orthorhombic SrCa2 (Immm) was studied in r²SCAN, where its unit cell volume equals 283.9 Å³ and its number of formula units Z equals 2. Within r²SCAN, rhombohedral Li3Y3MnS8 (R-3m) is found to have a unit cell volume (hexagonal axes) of 930.2 Å³, a number of atoms in the cell of 45 and a volume per atom of 20.67 Å³. Within GGA-PBE, TaW2Cr2 (I4/mmm) is found to have a unit cell volume (10 atoms) of 148.5 Å³. Within r²SCAN, cubic Ga7AlAs8 (F-43m) is found to have a unit cell volume of 1457 Å³ and a number of formula units Z of 4. Within PET-OMat-S (machine-learned potential), trigonal ZrWC (P3m1) is found to have a unit cell volume (3 atoms) of 43.41 Å³ and a volume per atom of 14.47 Å³. orthorhombic Ru2Sn3Pb (Fmm2) was studied in PET-OMat-S (machine-learned potential), where its unit cell volume (Z = 4) equals 495.2 Å³ and its volume per atom equals 20.64 Å³. Within PET-OMat-S (machine-learned potential), GeSiO4 (Cmmm) is found to have a unit cell volume of 106.4 Å³ and a number of formula units Z of 2. Within rVV10, monoclinic Sr2H4SeS3 (Cm) is found to have a unit cell volume (Z = 2) of 447.7 Å³. Within TM, Ba2RuCoO6 (Fm-3m) is found to have a unit cell volume (40 atoms) of 510.2 Å³. Within GGA-PBEsol, orthorhombic magnesium gallium selenide (Cmcm) is found to have a unit cell volume of 571.6 Å³ and a number of formula units Z of 4. Within optPBE-vdW, orthorhombic Hf2VTiO8 (C222) is found to have a unit cell volume of 307.5 Å³ and a number of formula units Z of 2. ScRhGa4 (Cmcm) was studied in r²SCAN, where its unit cell volume equals 401.8 Å³ and its number of atoms in the cell equals 24. trigonal dizirconium carbide (P-3m1) was studied in GGA-PBEsol, where its unit cell volume equals 50.70 Å³ and its number of formula units Z equals 1. monoclinic NbSe2I2 (C2/m) was studied in rVV10, where its unit cell volume (Z = 4) equals 615.4 Å³ and its volume per atom equals 30.77 Å³. Within GGA-PBE, monoclinic La2Ni3Si2 (P21/c) is found to have a unit cell volume of 521.1 Å³, a number of formula units Z of 4 and a volume per atom of 18.61 Å³. orthorhombic Sn3SSeTe (Imm2) was studied in r²SCAN, where its unit cell volume equals 344.7 Å³, its number of atoms in the cell equals 12 and its volume per atom equals 28.72 Å³.